Computed values

r²SCAN+D3(BJ) run on VClBr3 in Pmn21, at 1 GPa finished: longest distance from V to its first shell of neighbours = 2.276 Å, change in volume = -9.011 %
DFT (r2SCAN) run on monoclinic VCsAs2O7 in C2, biaxially strained by +4.5% in the (010) plane finished: longest distance from V to its first shell of neighbours = 2.152 Å, strain normal to the (010) plane = -3.015 %